Simulation summary

We ran r2SCAN on Li₂Mo₂O₇ (C2/m) and found that its cell volume V (22 atoms) is 287.1 Å³.

We ran HSE06 on Cs₂FrO₄Ta (I4̄2m) and found that its volume of the conventional unit cell is 428.7 Å³, its number of formula units Z is 2 and its volume per atom is 26.79 Å³.

When SmS2 (P21/c) is calculated with PBEsol, the cell volume (12 atoms) is 243.1 Å³.

We ran HSE06 on AuBiCu₂Se₄ (I4̄2m) and found that its unit-cell volume is 398.1 Å³ and its number of formula units Z is 2.

We ran HSE06 on CaB2C2 (I4/mcm) and found that its volume of the unit cell (Z = 4) is 211.2 Å³ and its volume per atom is 10.56 Å³.

We ran PBEsol on TiNbO4 (Cmmm) and found that its conventional cell volume is 132.2 Å³, its number of formula units Z is 2 and its volume per atom is 11.02 Å³.

When CdPb₄S₃Se₂ (I4mm) is calculated with PET-OMat-S (machine-learned potential), the cell volume V is 542.2 Å³ and the number of formula units Z is 2.

When rhombohedral Sb₂Se₃ (R3̄m) is calculated with rVV10, the unit cell volume (hexagonal axes) is 423.4 Å³ and the number of formula units Z is 3.

When K2Pb2S3 (C2/m) is calculated with HSE06, the volume of the unit cell is 466.7 Å³, the number of atoms in the cell is 14 and the volume per atom is 33.33 Å³.

We ran PBE on IPd₈Sb (P4̄) and found that its unit cell volume is 176.9 Å³ and its number of atoms in the cell is 10.

We ran r2SCAN on Ca₂GaN₄P (Pmn2₁) and found that its cell volume V is 210.2 Å³, its number of formula units Z is 2 and its volume per atom is 13.14 Å³.

We ran PBEsol on CrF₅Ti (Immm) and found that its unit cell volume is 191.2 Å³ and its number of formula units Z is 2.

When PbSSi₂ (Cm) is calculated with LDA, the unit-cell volume is 557.6 Å³ and the number of formula units Z is 6.

When rutile SnO2 (P42/mnm) is calculated with SevenNet-l3i5+D3(BJ) (machine-learned potential), the unit cell volume (Z = 2) is 74.42 Å³.

When SrMnAl3 (Pm-3m) is calculated with r2SCAN, the unit cell volume (Z = 1) is 101.5 Å³.

We ran LDA on C₂TaZr (P6̄m2) and found that its unit cell volume is 47.63 Å³ and its number of atoms in the cell is 4.

When Ga₂N₃Y (Cm) is calculated with PBEsol, the cell volume V is 320.9 Å³ and the number of atoms in the cell is 24.

We ran r2SCAN+rVV10 on NbSe₈Ta₂W (Pmm2) and found that its volume of the unit cell (Z = 1) is 264.4 Å³.

When BiIn₂Te (R3̄m) is calculated with r2SCAN, the cell volume V (hexagonal axes) is 364.9 Å³ and the number of atoms in the cell is 12.

When At₂SnY₂ (R3̄m) is calculated with r2SCAN+rVV10, the unit cell volume (hexagonal axes, 15 atoms) is 547.5 Å³.

When AsIn₂Sb (I4̄2d) is calculated with LDA, the unit cell volume is 488.8 Å³ and the number of formula units Z is 4.

We ran PET-OMat-S (machine-learned potential) on Al₂As₂InP (P3m1) and found that its volume of the conventional unit cell (Z = 1) is 146.6 Å³.

When AuCd₃ (Pm3̄m) is calculated with PBEsol, the unit cell volume is 76.71 Å³ and the number of formula units Z is 1.

When TaTiW (P3m1) is calculated with PBEsol, the unit cell volume (3 atoms) is 49.18 Å³.

When RbPd2Tl9 (P6/mmm) is calculated with r2SCAN, the volume of the conventional unit cell (Z = 1) is 350.9 Å³.

We ran r2SCAN on Cu₂S₂Se₂SiZn (C2) and found that its volume of the unit cell is 310.9 Å³, its number of formula units Z is 2 and its volume per atom is 19.43 Å³.

We ran PBE on Br₃HgK (R3̄c) and found that its volume of the unit cell (hexagonal axes, 30 atoms) is 1021 Å³.

We ran vdW-DF-cx on O₂Si (P3̄m1) and found that its unit-cell volume is 29.01 Å³ and its number of formula units Z is 1.

We ran HSE06 on GaLaNPd (P4/nmm) and found that its cell volume is 140.6 Å³ and its number of atoms in the cell is 8.

When CsPRbSbZn₂ (P3̄m1) is calculated with r2SCAN, the unit cell volume is 377.7 Å³, the number of formula units Z is 2 and the volume per atom is 31.47 Å³.

When Ge₂NbTa₂Zr (P4mm) is calculated with r2SCAN, the volume of the conventional unit cell is 107.6 Å³ and the number of formula units Z is 1.

When ClCsNaO₂ (Cm) is calculated with SevenNet-0 (machine-learned potential) (remark: doubtful: it relaxed to a cell whose proportions differ from the given one's by over 8%), the unit cell volume (Z = 2) is 237.8 Å³.